Calculated properties

Ge1 Mn2 O6 [P-421m] by r2SCAN -> spin polarisation of the current along its most favourable direction 0.0 %, largest altermagnetic band splitting 0.00 eV, average altermagnetic spin splitting 0.000 eV, energy by which the lowest altermagnetic ordering is favored over its best non-AM competitor -1.9 meV per magnetic atom
RbMn2P2H [C2/m] by r2SCAN -> spin polarisation of the current along its most favourable direction 0.0 %, largest altermagnetic band splitting 0.00 eV, average altermagnetic spin splitting 0.000 eV
Mn2 S1 Se1 [R-3m] by r2SCAN+rVV10 -> spin polarisation of the current along its most favourable direction 0.0 %, largest altermagnetic band splitting 0.00 eV, average altermagnetic spin splitting 0.000 eV
F3 Mn1 [R-3c] by r2SCAN -> spin polarisation of the current along its most favourable direction 0.0 %, largest altermagnetic band splitting 0.00 eV, average altermagnetic spin splitting 0.000 eV
Fe1 Te1 [P42/mmc] by r2SCAN -> spin polarisation of the current along its most favourable direction 10 %, largest altermagnetic band splitting 0.83 eV, average altermagnetic spin splitting 0.260 eV, energy by which the lowest altermagnetic ordering is favored over its best non-AM competitor 72.0 meV per magnetic atom
delafossite CuFeO2 by r2SCAN -> spin polarisation of the current along its most favourable direction 0.0 %, largest altermagnetic band splitting 0.00 eV, average altermagnetic spin splitting 0.000 eV
Br4 Cr1 Fe1 [P21212] by r2SCAN+U+rVV10 -> spin polarisation of the current along its most favourable direction 0.0 %, largest altermagnetic band splitting 0.00 eV, average altermagnetic spin splitting 0.000 eV, energy by which the lowest altermagnetic ordering is favored over its best non-AM competitor -11.6 meV per magnetic atom
MnFeSiN3 [P21] by r2SCAN -> spin polarisation of the current along its most favourable direction 0.0 %, largest altermagnetic band splitting 0.00 eV, average altermagnetic spin splitting 0.000 eV, energy by which the lowest altermagnetic ordering is favored over its best non-AM competitor -27.6 meV per magnetic atom